Formula, Symmetry, System, Method, Remark, Result
tin monoxide, Cmce, -, r2SCAN+SOC, -, "undoped conductivity over relaxation time (a, 900 K) 0.00050 ×10¹⁸ per Ω m s; undoped conductivity over relaxation time (b, 900 K) 0.00043 ×10¹⁸ per Ω m s; undoped conductivity over relaxation time (c, 900 K) 0.00048 ×10¹⁸ per Ω m s"
Zr4CuGe, P4/mcc, -, r2SCAN, -, nearest neighbours (Cu–Cu) 2.69 Å; nearest neighbours (Ge–Ge) 2.69 Å; nearest neighbours (Zr–Cu) 2.82 Å
Cs3Ag2PuCl9, P-3m1, -, r2SCAN+rVV10, -, energy above hull 9 meV/atom; cohesive energy 3.51 eV/atom; density 4.37 g/cm³; formation energy with spin-orbit coupling -1.899 eV/atom
Sc2Rh5CuSi2, P4/mbm, -, r2SCAN, -, resistivity times mean free path along worst axis 34.6 ×10⁻¹⁶ Ω m²
AgIn2GaSn, P4/nmm, -, r2SCAN, -, states at the Fermi level per eV per atom of its element (Ag 4d) 0.054; states at the Fermi level per eV per atom of its element (In 5s) 0.10; states at the Fermi level per eV per atom of its element (In 5p) 0.36; states at the Fermi level per eV per atom of its element (Ga 4s) 0.074; states at the Fermi level per eV per atom of its element (Ga 4p) 0.31; states at the Fermi level per eV per atom of its element (Sn 5s) 0.077
C24H26N4O6S2, P-1, -, r2SCAN+rVV10, -, mean electron effective mass 19.00 electron masses
AcCdSi, Imma, -, r2SCAN, -, field gradient Vzz (Ac) 3.14 ×10²¹ V/m²; field gradient's asymmetry (Ac) 0.52; field gradient Vzz (Cd) 10.0 ×10²¹ V/m²; field gradient's asymmetry (Cd) 0.41; field gradient Vzz (Si) -2.60 ×10²¹ V/m²; field gradient's asymmetry (Si) 0.47
MgMnCl4, R-3m, -, HSE06, -, sizes of the largest moments within atomic spheres (Mn) 4.50 μB
sodium pyrosulfate, P-1, "(001) facet, O termination above 2 O", r2SCAN, -, surface energy 0.2 J/m²
haydeeite (Cu3Mg(OH)6Cl2), -, -, r2SCAN+U+rVV10, -, energy above hull 0.0 meV/atom; density 3.39 g/cm³
α-magnesium sulfate, -, -, HSE06, -, theoretical band gap 7.8 eV
SrAlSi, P-6m2, -, r2SCAN, -, nearest neighbours (Al–Si) 2.46 Å; nearest neighbours (Sr–Al) 3.38 Å; nearest neighbours (Sr–Si) 3.38 Å
Mn2TiGa, Fm-3m, "double counting: fixed, bands: pbesol, kelvin: 600", PBEsol+DMFT at 600 K with a fixed double counting, -, "magnetic ions' share of the states at the poorer edge of the gap by DMFT, taken as 0 if there is no gap or a wide band sets it 0.00 %"
Sc2In4O9, P-3c1, Mg interstitial (Mg(i)), a hydrogen-like model (on r2SCAN's band mass), a hydrogen-like estimate, "defect's donor level, below the conduction-band bottom 0.02 eV; defect's deepest level, from the nearer band edge 0.09 eV"
C14H20Cl2N4O4, P-1, -, r2SCAN+rVV10, -, electron mass (at 19° from the normal to the ac plane) 4.8 m_e; electron mass (at 17° from a) 14 m_e
C8H8N4O2, P-1, -, r2SCAN+rVV10, -, distance to the next valence band 0.30 eV
MnCrF4, P2_1/c, -, r2SCAN+U, -, rms displacement along one axis at 298 K (Mn) 0.096 Å; rms displacement along one axis at 298 K (Cr) 0.097 Å; rms displacement along one axis at 298 K (F) 0.128 Å
Ti3SeBr7, P3, -, r2SCAN+U+rVV10 shifted to the HSE06 gap, -, theoretical onset above band gap 0.10 eV; onset of direct absorption at 10 per μm 2.52 eV; direct absorption at 589 nm 0.00 per μm; efficiency of an ideal solar cell 0.5 μm thick by direct absorption 13.7 %
HfSnS2Se2, P-3m1, -, PBE0, -, theoretical band gap 2.2 eV
NaLiReBr6, P-31c, -, r2SCAN+rVV10, -, distance to the next valence band of its spin 0.00 eV
Ta3SiN4, Pm-3m, -, r2SCAN, -, field gradient Vzz (Ta) 3.03 ×10²¹ V/m²; field gradient's asymmetry (Ta) 0.00; quadrupole coupling size (Ta) 233 MHz; highest NQR line (Ta) 49.8 MHz; field gradient Vzz (Si) 0.00 ×10²¹ V/m²
CoIrSn4, P4/mmm, -, r2SCAN, -, states at Fermi level with spin-orbit coupling 0.40 per eV per atom
Zr2Ta4Al3C3, C2/c, -, r2SCAN, -, bulk modulus 179 GPa
Cd2Sn2As3P, C2, -, HSE06+D3, -, theoretical least direct gap 0.66 eV; theoretical band gap with spin-orbit coupling 0.60 eV; density 5.64 g/cm³; energy above competing phases 2 meV/atom
Hf2SnGeO8, Cmmm, -, PET-MAD-S 1.6 (machine-learned potential), -, lowest optical phonon at the zone centre (negative if imaginary) 78.53 cm⁻¹; mean lattice thermal conductivity at 300 K 21.72 W/(m K); mean lattice thermal conductivity at 300 K with a single isotope of each element 22.03 W/(m K)
Fm-3m Cs2PbCl6(111) on P-3m1 SnS2(0001), -, -, r2SCAN+rVV10, -, work of separation 0.240 J/m²; shortest distance across 3.74 Å; interface dipole -0.101 eV
FeSiB, C2/m, (11-1) facet, r2SCAN, -, work function 4.9 eV
SrZnO2, P3121, at 300 K, r2SCAN, -, lattice thermal conductivity within one 100 nm grain (a) 1.6 W/(m K); lattice thermal conductivity within one 100 nm grain (b) 1.6 W/(m K); lattice thermal conductivity within one 100 nm grain (c) 1.9 W/(m K)
HgVTe2, P6_3/mmc, "j: 0.3, double counting: fixed, bands: r2scan, kelvin: 600", "r2SCAN+DMFT at 600 K with J = 0.3 eV and a fixed double counting, paramagnetic", -, "paramagnet's gap by DMFT 0.0 eV; mass enhancement by DMFT 1.43; electronic heat capacity coefficient γ by DMFT, per formula unit 15.3 mJ/(mol K²); paramagnet's largest lasting local moment along one axis by DMFT 0.45 μB; largest instantaneous local moment along one axis by DMFT 1.72 μB"
PrCrGe3, P6_3/mmc, -, r2SCAN, -, mean Bader basin volume (Pr) 20.1 Å³; mean Bader basin volume (Cr) 12.2 Å³; mean Bader basin volume (Ge) 21.7 Å³
Co2RuNiCu3, Amm2, -, vdW-DF2, -, net magnetic moment 0.2 μB per atom
Zr2Co2Pt, P4/mbm, -, r2SCAN, "metallic, and in good metals electrons carry most of the heat", bulk over shear modulus 2.61; longitudinal sound speed 4.85 km/s; transverse sound speed 2.44 km/s; mean sound speed 2.74 km/s; Debye temperature 324 K; minimum lattice thermal conductivity 0.86 W/(m K)